DFT results

When orthorhombic RbNa(NH2)2 [Pnma] is calculated with r2SCAN+rVV10, the isochoric heat capacity (50 K) is 32.8 J/(mol K), the isochoric heat capacity (100 K) is 67.2 J/(mol K), the isochoric heat capacity (200 K) is 105.6 J/(mol K), the isochoric heat capacity (298 K) is 124.8 J/(mol K), the isochoric heat capacity (600 K) is 148.0 J/(mol K) and the isochoric heat capacity (1000 K) is 164.0 J/(mol K).
We ran DFT (r2SCAN) on Ba2Ag5Zn3 [P-4m2] and found that its energy above hull is 53 meV/atom, its cohesive energy is 2.47 eV/atom, its states at Fermi level is 0.35 per eV per atom, its unenhanced Sommerfeld coefficient is 8.2 mJ/(mol K²) and its density is 7.11 g/cm³.
When monoclinic SrCa2PuSe4 [P2/m] is calculated with r2SCAN+rVV10, the energy above hull is 46 meV/atom, the cohesive energy is 4.81 eV/atom, the states at Fermi level is 0.26 per eV per atom, the unenhanced Sommerfeld coefficient is 4.96 mJ/(mol K²), the density is 5.59 g/cm³ and the formation energy with spin-orbit coupling is -2.169 eV/atom.
We ran DFT (r2SCAN) on tetragonal Sc3Ag2Ga [P4/mmm] and found that its energy above hull is 21 meV/atom, its cohesive energy is 3.85 eV/atom, its states at Fermi level is 0.61 per eV per atom, its unenhanced Sommerfeld coefficient is 8.58 mJ/(mol K²) and its density is 5.96 g/cm³.
When Li3TaO4 [C2/m] is calculated with DFT (r2SCAN), the isochoric heat capacity (50 K) is 14.4 J/(mol K), the isochoric heat capacity (100 K) is 48.8 J/(mol K), the isochoric heat capacity (200 K) is 114.4 J/(mol K), the isochoric heat capacity (298 K) is 149.6 J/(mol K), the isochoric heat capacity (600 K) is 184.0 J/(mol K) and the isochoric heat capacity (1000 K) is 193.6 J/(mol K).
When tetragonal ZrMo4 [I4/m] is calculated with DFT (r2SCAN), the energy above hull is 72 meV/atom, the cohesive energy is 5.65 eV/atom, the states at Fermi level is 0.53 per eV per atom, the unenhanced Sommerfeld coefficient is 6.25 mJ/(mol K²) and the density is 9.46 g/cm³.
When tetragonal Y5MgIn4 [P4/mmm] is calculated with DFT (r2SCAN), the energy above hull is 55 meV/atom, the cohesive energy is 3.71 eV/atom, the states at Fermi level is 0.53 per eV per atom, the unenhanced Sommerfeld coefficient is 12.5 mJ/(mol K²) and the density is 5.80 g/cm³.
When P4O10 (hexagonal (H form), R3c) is measured, the heat capacity is 50.6 cal/(mol K) (298.15 K). When monoclinic phosphorus pentoxide (P2O5) [C2] is calculated with r2SCAN+rVV10, harmonic, at constant volume, the harmonic heat capacity at 298 K by r2SCAN is 104.3 J/(mol K).